rhombohedral Sr₂CaPd₆Pt₃ (R3̄m) was studied in r²SCAN, where its real part of the relative permittivity at 633 nm equals -6.0 and its absorptive part ε_2 of the complex permittivity for 633 nm light equals 20.
tetragonal Ba₂Pd₅P (I4mm) was studied in r²SCAN, where its real part of the relative permittivity at 633 nm equals 2.9 and its absorptive part ε_2 of the complex permittivity for 633 nm light equals 17.
rhombohedral PdAu₂Bi₄ (R3̄m) was studied in r2SCAN+rVV10, where its real part of the relative permittivity at 633 nm equals -14 and its absorptive part ε_2 of the complex permittivity for 633 nm light equals 21.
Y2Ni5Zn5 (Pmmm) was studied in r²SCAN, where its real part of the relative permittivity at 633 nm equals -6.6 and its absorptive part ε_2 of the complex permittivity for 633 nm light equals 12.